crystal  space group  case  theory  mean atomic volume [Å3/atom]
NbSeS  #164  superlattice, 2/2 stacking  rev-vdW-DF2  20.3
MgSi2B2O8  #62  -  r2SCAN  9.8